Simulation summary

TlSr2Cu2AmO7 in Pmm2 / r²SCAN+U / EFG tensor eigenvalue V_zz for Cu: -8.27 ×10²¹ V/m² / electric field gradient asymmetry η at the copper nucleus: 0.03 / absolute value of the nuclear quadrupole coupling constant of copper: 44.0 MHz / highest Cu NQR frequency: 22.0 MHz
Ni₆FeAs in P4/mmm, #123 / r2SCAN / EFG tensor eigenvalue V_zz for Fe: 1.05 ×10²¹ V/m² / electric field gradient asymmetry η at the iron nucleus: 0.00 / EFG tensor eigenvalue V_zz for As: 3.29 ×10²¹ V/m² / electric field gradient asymmetry η at the arsenic nucleus: 0.00 / absolute value of the nuclear quadrupole coupling constant of arsenic: 24.8 MHz / highest As NQR frequency: 12.4 MHz
Ni₁₂La in I4/mmm, #139 / r2SCAN / EFG tensor eigenvalue V_zz for La: 1.17 ×10²¹ V/m² / electric field gradient asymmetry η at the lanthanum nucleus: 0.00 / absolute value of the nuclear quadrupole coupling constant of lanthanum: 5.84 MHz / highest La NQR frequency: 1.25 MHz
Nb3ZnC in Cmcm / r2SCAN / EFG tensor eigenvalue V_zz for Zn: -3.80 ×10²¹ V/m² / electric field gradient asymmetry η at the zinc nucleus: 0.72 / absolute value of the nuclear quadrupole coupling constant of zinc: 11.2 MHz / highest Zn NQR frequency: 3.10 MHz / EFG tensor eigenvalue V_zz for C: -0.34 ×10²¹ V/m² / electric field gradient asymmetry η at the carbon nucleus: 0.08
GaCu₂SbS₄ in Pmn2₁, #31 / r2SCAN / EFG tensor eigenvalue V_zz for Cu: 1.06 ×10²¹ V/m² / electric field gradient asymmetry η at the copper nucleus: 0.65 / absolute value of the nuclear quadrupole coupling constant of copper: 5.65 MHz / highest Cu NQR frequency: 3.02 MHz / EFG tensor eigenvalue V_zz for Ga: -2.87 ×10²¹ V/m² / electric field gradient asymmetry η at the gallium nucleus: 0.00
RuTb₂Ge₂ in C2/m, #12 / r2SCAN / EFG tensor eigenvalue V_zz for Ru: 5.01 ×10²¹ V/m² / electric field gradient asymmetry η at the ruthenium nucleus: 0.88 / absolute value of the nuclear quadrupole coupling constant of ruthenium: 55.7 MHz / highest Ru NQR frequency: 15.0 MHz
SnMgY in Pnma, #62 / r2SCAN / EFG tensor eigenvalue V_zz for Sn: 11.5 ×10²¹ V/m² / electric field gradient asymmetry η at the tin nucleus: 0.02
AlK₂RbP₂ in Ibam, #72 / r²SCAN+rVV10 / EFG tensor eigenvalue V_zz for Rb: -11.9 ×10²¹ V/m² / electric field gradient asymmetry η at the rubidium nucleus: 0.04 / absolute value of the nuclear quadrupole coupling constant of rubidium: 38.4 MHz / highest Rb NQR frequency: 19.2 MHz / EFG tensor eigenvalue V_zz for K: -3.38 ×10²¹ V/m² / electric field gradient asymmetry η at the potassium nucleus: 0.67
chromium nitride in I4₁md, #109 / r2SCAN / EFG tensor eigenvalue V_zz for Cr: 0.75 ×10²¹ V/m² / electric field gradient asymmetry η at the chromium nucleus: 0.19 / absolute value of the nuclear quadrupole coupling constant of chromium: 2.72 MHz / highest Cr NQR frequency: 1.37 MHz / EFG tensor eigenvalue V_zz for N: 0.83 ×10²¹ V/m² / electric field gradient asymmetry η at the nitrogen nucleus: 0.83
Zn₄CeSr in Imm2, #44 / r2SCAN / EFG tensor eigenvalue V_zz for Sr: -3.06 ×10²¹ V/m² / electric field gradient asymmetry η at the strontium nucleus: 0.22 / absolute value of the nuclear quadrupole coupling constant of strontium: 22.6 MHz / highest Sr NQR frequency: 3.75 MHz
AgBi(SO4)2 in R-3 / r2SCAN / EFG tensor eigenvalue V_zz for S: -3.45 ×10²¹ V/m² / electric field gradient asymmetry η at the sulfur nucleus: 0.00 / absolute value of the nuclear quadrupole coupling constant of sulfur: 5.79 MHz / highest S NQR frequency: 2.89 MHz
La6YMg5 in Cmmm / r2SCAN / EFG tensor eigenvalue V_zz for Y: -1.64 ×10²¹ V/m² / electric field gradient asymmetry η at the yttrium nucleus: 0.32
barium cyanamide in R3̄m, #166 / r2SCAN / EFG tensor eigenvalue V_zz for Ba: 13.0 ×10²¹ V/m² / electric field gradient asymmetry η at the barium nucleus: 0.00 / absolute value of the nuclear quadrupole coupling constant of barium: 74.3 MHz / highest Ba NQR frequency: 37.2 MHz / EFG tensor eigenvalue V_zz for C: -4.05 ×10²¹ V/m² / electric field gradient asymmetry η at the carbon nucleus: 0.00
Zr₂HfGe₂ in P4/mbm, #127 / r2SCAN / EFG tensor eigenvalue V_zz for Hf: -2.02 ×10²¹ V/m² / electric field gradient asymmetry η at the hafnium nucleus: 0.00 / absolute value of the nuclear quadrupole coupling constant of hafnium: 164 MHz / highest Hf NQR frequency: 35.2 MHz / EFG tensor eigenvalue V_zz for Zr: 1.12 ×10²¹ V/m² / electric field gradient asymmetry η at the zirconium nucleus: 0.37
calcium zirconium phosphate in R3̄, #148 / r2SCAN / EFG tensor eigenvalue V_zz for Ca: -4.50 ×10²¹ V/m² / electric field gradient asymmetry η at the calcium nucleus: 0.00 / absolute value of the nuclear quadrupole coupling constant of calcium: 4.44 MHz / highest Ca NQR frequency: 0.951 MHz / EFG tensor eigenvalue V_zz for P: -1.13 ×10²¹ V/m² / electric field gradient asymmetry η at the phosphorus nucleus: 0.73
CuPd₅Zr₆ in P1̄, #2 / r2SCAN / EFG tensor eigenvalue V_zz for Cu: -2.68 ×10²¹ V/m² / electric field gradient asymmetry η at the copper nucleus: 0.84 / absolute value of the nuclear quadrupole coupling constant of copper: 14.2 MHz / highest Cu NQR frequency: 7.91 MHz